First-principles data

* Ti-Ir-Zn compound Ti₄IrZn in P4/mmm: r²SCAN computed energy gap 0.00 eV